AgPb2As3 [Cc] was studied in DFT-r2SCAN, where its unit cell volume equals 715.1 Å³, its number of atoms in the cell equals 24 and its volume per atom equals 29.80 Å³.